Computed values

Within PBEsol, WZ gallium arsenide is found to have a cell volume of 90.55 Å³ and a number of atoms in the cell of 4.
TiTaC2 (space group R-3m) was studied in PET-OMAD-S (machine-learned potential), where its cell volume V (hexagonal axes, 12 atoms) equals 125.0 Å³.
Mg6Co4ZnCdSi4 (space group Cm) was studied in r2SCAN, where its unit-cell volume equals 485.7 Å³ and its number of atoms in the cell equals 32.
Within SevenNet-l3i5 (machine-learned potential), Sr2HfZrO6 (space group I4/m) is found to have a unit cell volume of 283.1 Å³, a number of formula units Z of 2 and a volume per atom of 14.15 Å³.
C20H22F4O6S2 (space group C2, No. 5) was studied in r2SCAN+rVV10, where its cell volume (Z = 2) equals 1034 Å³.
Within r2SCAN+D3(BJ), S4Te2VW2 (space group P3m1, No. 156) is found to have a unit cell volume (Z = 1) of 184.2 Å³ and a volume per atom of 20.47 Å³.
Na2O (sodium oxide) (space group Pn-3m, No. 224) was studied in PET-OMAD-S (machine-learned potential), where its cell volume equals 124.8 Å³, its number of formula units Z equals 2 and its volume per atom equals 20.79 Å³.
Pb2SeTe (space group R-3m, No. 166) was studied in LDA, where its unit-cell volume (hexagonal axes, 12 atoms) equals 353.6 Å³.